Task: estimate the MS-PBEl result for Cu7Fe (Fm-3m) (remark: not the ground state).
Answer: total magnetic moment 2.54 μB/formula unit

Task: estimate the DFT-r2SCAN result for MgNbNi4 (F-43m).
Answer: total magnetic moment 0.49 μB/formula unit

Q: What does DFT-r2SCAN give for BeClF (No. 82)?
A: The total magnetic moment is 0.00 μB/formula unit.

Task: estimate the BLYP result for WVO4 (No. 31) (remark: another spin order may be lower).
Answer: total magnetic moment 1.72 μB/formula unit

Task: estimate the DFT-r2SCAN result for BaLaCu3 (No. 166).
Answer: total magnetic moment 0.00 μB/formula unit

Q: What does DFT-r2SCAN give for LiUN2 (I41/amd)?
A: The total magnetic moment is 0.00 μB/formula unit.

Task: estimate the DFT-PBEsol result for Co3Ni (No. 221).
Answer: total magnetic moment 5.55 μB/formula unit

Q: What does r²SCAN+rVV10 give for MgTiPt2 (No. 123) (remark: the magnetic order is undecided)?
A: The total magnetic moment is 0.00 μB/formula unit.

Q: What does DFT-r2SCAN give for Hf6MnRh5 (No. 71)?
A: The total magnetic moment is 0.00 μB/formula unit.

Task: estimate the DFT-r2SCAN result for CuMn2Cr2O8 (C2/m).
Answer: total magnetic moment 0.00 μB/formula unit

Q: What does DFT-r2SCAN give for ErMn3B (P4mm) (remark: 4f moments left out)?
A: The total magnetic moment is 8.53 μB/formula unit.

Q: What does DFT-r2SCAN give for Ba12FeRu3O28 (No. 1)?
A: The total magnetic moment is 6.00 μB/formula unit.

Task: estimate the DFT-r2SCAN result for AgCu2PS4 (No. 31).
Answer: total magnetic moment 0.00 μB/formula unit

Task: estimate the rev-vdW-DF2 result for rubidium hydrogen sulfate (No. 1).
Answer: total magnetic moment 0.00 μB/formula unit

Q: What does DFT-r2SCAN give for Fe8In (No. 12) (remark: another spin order may be lower)?
A: The total magnetic moment is 21.47 μB/formula unit.

Q: What does r²SCAN+rVV10 give for PtPS (No. 15)?
A: The total magnetic moment is 0.00 μB/formula unit.

Task: estimate the DFT-PBE result for Sc2NiGe (No. 11).
Answer: total magnetic moment 0.00 μB/formula unit

Q: What does DFT-r2SCAN give for LuFe4Si2 (No. 136)?
A: The total magnetic moment is 9.30 μB/formula unit.

Q: What does DFT-PBEsol give for YZnFeO6 (No. 149) (remark: doubtful; another spin order may be lower)?
A: The total magnetic moment is 2.41 μB/formula unit.

Q: What does r²SCAN+rVV10 give for ZnSnO (No. 160)?
A: The total magnetic moment is 0.00 μB/formula unit.

Task: estimate the DFT-r2SCAN result for KSnBi (Imm2).
Answer: total magnetic moment 0.00 μB/formula unit

Task: estimate the HSEsol result for NiCrF5 (No. 15) (remark: other calculations of this phase find no net moment).
Answer: total magnetic moment 5.00 μB/formula unit

Task: estimate the r²SCAN+U result for Co2BO4 (Imma).
Answer: total magnetic moment 7.0 μB/formula unit

Task: estimate the r²SCAN+rVV10 result for LiFeBr2I2 (No. 5).
Answer: total magnetic moment 0.00 μB/formula unit

Task: estimate the DFT-r2SCAN result for TaMnP (No. 62).
Answer: total magnetic moment 0.00 μB/formula unit

Task: estimate the r²SCAN+rVV10 result for TlGa2F7 (No. 12).
Answer: total magnetic moment 0.00 μB/formula unit

Task: estimate the r²SCAN+rVV10 result for CsScTe2 (R-3m).
Answer: total magnetic moment 0.00 μB/formula unit

Task: estimate the DFT-r2SCAN result for Sr2FeSbO6 (No. 87).
Answer: total magnetic moment 0.00 μB/formula unit

Task: estimate the optB86b-vdW result for Te4I3Cl (No. 6).
Answer: total magnetic moment 0.00 μB/formula unit

Task: estimate the r²SCAN+rVV10 result for Na2PtO3 (No. 12).
Answer: total magnetic moment 0.00 μB/formula unit

Q: What does DFT-PBEsol give for HfVSe4 (No. 65) (remark: another spin order may be lower)?
A: The total magnetic moment is 1.06 μB/formula unit.

Q: What does DFT-PBEsol give for FeZn3Ni3Ge (No. 99) (remark: another spin order may be lower)?
A: The total magnetic moment is 3.1 μB/formula unit.